Computed values

Within r2SCAN+rVV10, Ru2AuAgSe5 [No. 29] is found to have a formation energy per atom of -0.34 eV atom⁻¹.
TaLiNaCsS4 [No. 82] (P = 2 GPa) was studied in r²SCAN, where its wavenumber of the lowest-lying optical phonon at the Brillouin zone centre (negative if imaginary) equals 52.26 cm⁻¹, its mean clamped-ion dielectric constant equals 4.005, its isotropically averaged refractive index n(λ → ∞) equals 2.001 and its double refraction (ne − no) equals 0.040.
Sn4Au4Zr3 [No. 121] was studied in r2SCAN shifted to the HSE06 gap, where its calculated absorption onset energy minus bandgap equals 0.60 eV, its direct absorption edge (α = 10 μm⁻¹) equals 1.49 eV, its absorption coefficient at 589 nm from direct transitions equals 63 per μm and its ideal solar cell efficiency for a 0.5 μm thick absorber with direct absorption only equals 11.4 %.
Within HSE06, CuYGe [No. 186] (fixed YAuGe cell) is found to have a calculated band gap Eg of 0.00 eV.
Within r²SCAN, L10 NiCu [P4/mmm] is found to have a shear elastic modulus of 70.6 GPa, an E of 189 GPa, a lateral contraction ratio ν of 0.34, a volumetric mass density of 9.32 g/cm^3, a K of 193 GPa and a universal elastic anisotropy index of 1.6. Experiment gives Cu0.5Ni0.5 (alloy, Fm-3m) a Young's modulus of 200 GPa (film, homogeneous annealed foil, (111) texture, in-plane, microtensile test).
Al3Rh2NiTi2Hf [No. 38] was studied in r²SCAN, where its Vzz at the Hf nucleus equals 10.4 ×10²¹ V/m², its EFG asymmetry parameter η at the Hf site equals 0.59, its magnitude of e²qQ/h at the Hf site equals 849 MHz, its highest pure quadrupole resonance frequency of hafnium equals 175 MHz, its Vzz at the Ti nucleus equals 2.28 ×10²¹ V/m² and its EFG asymmetry parameter η at the Ti site equals 0.26.
Within PET-OMat-S (machine-learned potential), Pb9Sn2Si5 [No. 160] (remark: without LO-TO splitting) is found to have a top zone-centre optical mode of 491 cm⁻¹.
Within PBEsol+DMFT at 600 K with U = 4 eV and a fixed double counting, PdNi [No. 187] (u: 4.0, double counting: fixed, bands: pbesol, kelvin: 600) is found to have a magnetic-ion character at the poorer band edge in DMFT, set to 0 if gapless or if a wide band determines the gap of 0.00 %.
the Pt2BaAs2(100) surface [No. 139] (thickness t = 8.9 Å) was studied in PBEsol, where its surface energy γ equals 0.91 J m⁻².
Within BEEF-vdW, on RPBE's structures, the stannite SnHgCu2Te4(001) surface (remark: relaxed again to a volume 10% larger than its try's) is found to have a ΔE_ads of H* (DFT, BEEF-vdW) of 1.15 eV.
rock-salt HfN (ε_[111] = +2.4%, uniaxial) was studied in HSE06, where its density of states within about 0.2 eV of the Fermi energy equals 0.258 states/eV per atom, its average vF equals 12.28 10⁵ m/s, its strain energy equals 5.682 meV atom⁻¹ and its axial stress under uniaxial loading (tensile positive) equals 7.232 GPa.
Rh2Ru3Ni [No. 2] was studied in r²SCAN, where its resistivity–mean free path product along the worst axis equals 11.9 ×10⁻¹⁶ Ω m² and its spin polarization of the current equals -11 %.
PbCoNb [No. 216] (fixed NbIrPb cell) was studied in r²SCAN, where its wavenumber of the lowest-lying optical phonon at the Brillouin zone centre (negative if imaginary) equals 137.2 cm⁻¹.
Within r2SCAN+rVV10, CmAtBr2 [No. 12] is found to have a Nv at 300 K of 4.6e+19 per cm³ and an energy separation to the next valence band of the same spin of 0.11 eV.
Within r2SCAN+rVV10 with HSE06 band edges, the 1L MoS2/Ru (11-20) interface (remark: the sheet didn't stay whole; this method failed a lab check: a barrier's change between two contacts, against spectra) is found to have a φBn of 0.962 eV and a φBp of 1.12 eV.
Be2CuScTe4 [I-42m] was studied in PBEsol, where its wavenumber of the lowest-lying optical phonon at the Brillouin zone centre (negative if imaginary) equals 60.22 cm⁻¹, its mean clamped-ion dielectric constant equals 9.525 and its isotropically averaged refractive index n(λ → ∞) equals 3.086.
Within r²SCAN, Ga3ZnCa [No. 119] is found to have a shear elastic modulus of 45.1 GPa, an E of 110 GPa, a lateral contraction ratio ν of 0.22, a volumetric mass density of 5.49 g/cm^3, a K of 65.1 GPa and a universal elastic anisotropy index of 0.12.
Within r2SCAN+D4, Si2Se [Cmcm] is found to have a volumetric mass density of 3.26 g/cm^3 and an energy relative to competing phases of 53 meV atom⁻¹.
Within r²SCAN, the PdNbZr2(101) surface [No. 123] (terminated by half a layer of Nb over Zr) is found to have a work function Φ of 3.47 eV.
Within r²SCAN, CuRu3Ti4 [No. 47] is found to have a mean imaginary part of the interband dielectric function from 800 to 2500 nm of 29.
weberite-type CrMgAg2F7 was studied in r2SCAN+U (remark: has imaginary modes), where its minimum phonon frequency (negative if imaginary) equals -16 cm⁻¹, its upper limit of the phonon spectrum equals 626 cm⁻¹ and its ωLO,max at Γ equals 621 cm⁻¹.
Within r²SCAN, CrBa2N3 [No. 2] is found to have a formation energy per atom of -1.04 eV atom⁻¹.
Within PBEsol, RhIrBaO6 [No. 149] (ε_[0001] = +0.5%, uniaxial) is found to have a wavenumber of the lowest-lying optical phonon at the Brillouin zone centre (negative if imaginary) of 83.45 cm⁻¹.
Ag3SnI2F6 [C2/m] was studied in r²SCAN, where its calculated band gap Eg equals 0.00 eV.
An isolated As impurity in CoMnGe [No. 156] was studied in r²SCAN (remark: it replaces Ge), where its solution energy at the solubility limit equals 0.62 eV and its ΔV equals 1.2 Å³ per solute atom.
BiKP2S7 [No. 14] was studied in HSE06, where its calculated band gap Eg equals 3.23 eV.
Al2Ba3P4 [No. 62] (300 K) was studied in r2SCAN+rVV10, where its median mean free path of heat-carrying phonons equals 55 nm, its median speed of heat-carrying phonons equals 2.3 km/s and its thermal-conductivity-weighted median phonon lifetime equals 23 ps.
Within r2SCAN+rVV10, ZrTe2 [No. 186] is found to have an interlayer sliding barrier of 1.39 meV Å⁻² and an energy barrier for interlayer sliding at the more resistant gap if two exist of 1.39 meV Å⁻².
Within r²SCAN, ZrHfC2 [No. 123] is found to have a σ_abs/V for a small spherical nanoparticle in water at λ = 400–700 nm of 16 μm²/μm³ and a σ_abs/V for a small spherical nanoparticle in water at λ = 700–1350 nm of 6.6 μm²/μm³.
SrCu3S3 [P63/m] was studied in r²SCAN, where its shear elastic modulus equals 11.6 GPa, its E equals 32.1 GPa, its lateral contraction ratio ν equals 0.38, its volumetric mass density equals 4.21 g/cm^3, its K equals 37.0 GPa and its universal elastic anisotropy index equals 12.
Within r2SCAN+U, SnMnF6 [No. 148] is found to have a Weiss temperature θW of -16 K.
Within r²SCAN, AuZnAg2F6 [No. 2] is found to have a size of the spin moment per gold atom with spin-orbit interaction included of 0.51 μ_B.